Simulation summary

According to DFT (r2SCAN), Pt$_{2}$Cu (Pnma) has a unscreened plasma energy of free electrons of 5.29 eV, a least unscreened plasma energy over polarisations of 3.78 eV, a plasmonic quality −ε1/ε2 at 633 nm of 0.85, a sunlight absorbed by an opaque piece of 25 %, a daylight through a 10 nm film of 22 % and a width of hyperbolic range of 0.00 eV.
According to DFT (r2SCAN), Sc2MgSn3 (C2/c) has a unscreened plasma energy of free electrons of 2.89 eV, a least unscreened plasma energy over polarisations of 2.55 eV, a lowest plasmon of 14.16 eV, a sunlight absorbed by an opaque piece of 39 %, a daylight through a 10 nm film of 15 % and a width of hyperbolic range of 0.00 eV.
At the r2SCAN+rVV10 level, KTa2Te4 (C2/m) shows a unscreened plasma energy of free electrons of 1.68 eV, a least unscreened plasma energy over polarisations of 1.01 eV, a lowest plasmon of 16.26 eV, a sunlight absorbed by an opaque piece of 66 %, a daylight through a 10 nm film of 53 % and a width of hyperbolic range of 0.00 eV.
According to DFT (r2SCAN), the scandium zirconium indium oxide Sc2ZrInO (P4/mmm) has a unscreened plasma energy of free electrons of 3.19 eV, a least unscreened plasma energy over polarisations of 3.02 eV, a lowest plasmon of 8.08 eV, a sunlight absorbed by an opaque piece of 47 %, a daylight through a 10 nm film of 24 % and a width of hyperbolic range of 0.00 eV.
At the DFT (r2SCAN) level, Sr2Pd3CuGe4 (P-4m2) shows a unscreened plasma energy of free electrons of 4.97 eV, a least unscreened plasma energy over polarisations of 3.32 eV, a lowest plasmon of 12.92 eV, a plasmonic quality −ε1/ε2 at 633 nm of 1.1, a sunlight absorbed by an opaque piece of 32 % and a daylight through a 10 nm film of 44 %.
According to DFT (r2SCAN), ZrNiSb (P$\bar{6}$m2) has a unscreened plasma energy of free electrons of 3.92 eV, a least unscreened plasma energy over polarisations of 3.70 eV, a lowest plasmon of 17.11 eV, a sunlight absorbed by an opaque piece of 51 %, a daylight through a 10 nm film of 25 % and a width of hyperbolic range of 0.00 eV.
According to DFT (r2SCAN), Nb$_{6}$RhSb (Pm$\bar{3}$) has a unscreened plasma energy of free electrons of 2.94 eV, a lowest plasmon of 20.40 eV, a plasmonic quality −ε1/ε2 at 633 nm of 0.34, a sunlight absorbed by an opaque piece of 33 %, a daylight through a 10 nm film of 14 % and a mean interband ε2 from 800 to 2500 nm of 63.
According to DFT (r2SCAN), Pd$_{5}$AuAl$_{3}$ (P6$_{3}$/mcm) has a unscreened plasma energy of free electrons of 5.51 eV, a least unscreened plasma energy over polarisations of 4.95 eV, a lowest plasmon of 16.27 eV, a plasmonic quality −ε1/ε2 at 633 nm of 0.90, a sunlight absorbed by an opaque piece of 32 % and a daylight through a 10 nm film of 40 %.
At the DFT (r2SCAN) level, La$_{2}$Rh$_{3}$InGe$_{4}$ (P$\bar{4}$m2) shows a unscreened plasma energy of free electrons of 4.05 eV, a least unscreened plasma energy over polarisations of 2.47 eV, a lowest plasmon of 14.86 eV, a sunlight absorbed by an opaque piece of 45 %, a daylight through a 10 nm film of 33 % and a width of hyperbolic range of 0.00 eV.
According to DFT (r2SCAN), Fe$_{6}$IrGe (P4/mmm) has a unscreened plasma energy of free electrons of 4.82 eV, a lowest plasmon of 16.42 eV, a plasmonic quality −ε1/ε2 at 633 nm of 0.30, a sunlight absorbed by an opaque piece of 37 %, a daylight through a 10 nm film of 23 % and a width of hyperbolic range of 0.00 eV.
At the DFT (r2SCAN) level, Cu2PdSnSe4 (I-42m) shows a unscreened plasma energy of free electrons of 3.28 eV, a least unscreened plasma energy over polarisations of 3.17 eV, a lowest plasmon of 16.13 eV, a sunlight absorbed by an opaque piece of 59 %, a daylight through a 10 nm film of 64 % and a width of hyperbolic range of 0.00 eV.
At the DFT (r2SCAN) level, Y2Ni2Ag (P4/mbm) shows a unscreened plasma energy of free electrons of 3.61 eV, a least unscreened plasma energy over polarisations of 3.50 eV, a lowest plasmon of 12.31 eV, a plasmonic quality −ε1/ε2 at 633 nm of 0.28, a sunlight absorbed by an opaque piece of 37 % and a daylight through a 10 nm film of 26 %.
At the DFT (r2SCAN) level, HfAgAuZn (F$\bar{4}$3m) shows a unscreened plasma energy of free electrons of 4.82 eV, a lowest plasmon of 12.54 eV, an interband onset of 0.47 eV, a plasmonic quality −ε1/ε2 at 633 nm of 0.41, a sunlight absorbed by an opaque piece of 45 % and a daylight through a 10 nm film of 40 %.
At the DFT (r2SCAN) level, YRh$_{4}$Sn$_{3}$ (R$\bar{3}$m) shows a unscreened plasma energy of free electrons of 4.22 eV, a least unscreened plasma energy over polarisations of 3.24 eV, a lowest plasmon of 17.25 eV, a sunlight absorbed by an opaque piece of 46 %, a daylight through a 10 nm film of 30 % and a width of hyperbolic range of 0.00 eV.
According to DFT (r2SCAN), ScTi$_{2}$Ru$_{3}$ (P4/mmm) has a unscreened plasma energy of free electrons of 5.32 eV, a least unscreened plasma energy over polarisations of 5.12 eV, a lowest plasmon of 10.97 eV, a sunlight absorbed by an opaque piece of 44 %, a daylight through a 10 nm film of 14 % and a width of hyperbolic range of 0.00 eV.
According to DFT (r2SCAN), MgZr$_{3}$N$_{4}$ (I4/mmm) has a unscreened plasma energy of free electrons of 5.87 eV, a least unscreened plasma energy over polarisations of 4.16 eV, a lowest plasmon of 2.44 eV, a width of clear window above plasmon of 0.23 eV, a plasmonic quality −ε1/ε2 at 633 nm of 0.79 and a sunlight absorbed by an opaque piece of 38 %.